DFT results

Compound; Symmetry; System; lab value; Theory; Remark; Result
tetragonal KCo2As2; I4/mmm; -; -; r²SCAN+rVV10; -; formation enthalpy -0.37 eV per atom
Sc2Ni2Sn; P4/mbm; -; -; PBEsol + spin-orbit coupling; -; "electron–phonon coupling constant λ 0.40; percentage of the electron-phonon coupling constant λ from the three lowest branches 21 %; superconducting T_c 0.30 K; anisotropic superconducting transition temperature 0.40 K; McMillan T_c 0.35 K; Tc (Allen-Dynes) 0.36 K"
tetragonal LaCoCd5; P4/mmm; -; -; PET-OMat-S (machine-learned potential); -; formation enthalpy -0.03 eV per atom
rhombohedral ordered PdIn0.75Ga0.25; R3; -; -; r2SCAN; -; bulk modulus B_0 126 GPa
orthorhombic NbNiP2; Pnma; -; -; r2SCAN; -; "unscreened free-electron (Drude) plasma energy 2.78 eV; smallest eigenvalue of the unscreened plasma frequency tensor 2.45 eV; position of the lowest plasmon resonance 21.80 eV; solar-weighted absorptance of an optically thick sample 47 %; visible light transmittance of a 10 nm film 25 %; width of the hyperbolic region 0.00 eV"
triclinic AsTeSe2; P1; -; -; r2SCAN; signs depend on the cell's orientation; "SHG coefficient d22 9.75 pm/V; SHG coefficient d32 -9.02 pm/V; SHG coefficient d16 3.38 pm/V; SHG coefficient d13 0.73 pm/V"
Pd2NiSn; P4/mmm; -; -; MACE-MPA-0 (machine-learned potential); -; mean atomic volume 15.4 Å³ per atom
CuInSe2; P-4m2; +1.5% biaxial strain in the (001) plane; "unstrained CuInSe2 (I-42d): thermal conductivity 3.7 W/(m K) (298 K); unstrained CuInSe2 (chalcopyrite, I-42d): thermal conductivity 3.7 W/(m K) (300 K)"; PBEsol; -; "lowest ω_opt(Γ) (< 0 if imaginary) 50.62 cm^-1; isotropic average of the lattice thermal conductivity tensor at 300 K 8.328 W/m·K; lattice contribution to the thermal conductivity normal to the c axis at 300 K 8.853 W/m·K; κ_ph ∥ c at 300 K 7.279 W/m·K; lattice thermal conductivity (κ_xx + κ_yy + κ_zz)/3 at 300 K with one isotope per element 8.401 W/m·K"
AlN; -; B migration by the interstitial mechanism, wurtzite, charge +3; -; CCSD(T) embedded in RPA+; this method missed its lab check; migration energy within the (0 0 1) plane 1.19 eV
Mn12O5F19; P1; -; -; r²SCAN+U; -; mean atomic volume 12.1 Å³ per atom
monoclinic RbNp(SO4)2; P2_1/c; -; -; r2SCAN; -; "elastic stiffness C44 18.1 GPa; elastic stiffness C55 17.8 GPa; elastic stiffness C66 24.3 GPa; elastic stiffness C15 7.3 GPa; elastic stiffness C25 3.9 GPa; elastic stiffness C35 12.2 GPa"
orthorhombic Mg5Ag4Ga2; Pbam; -; -; r2SCAN; -; bulk modulus B_0 66 GPa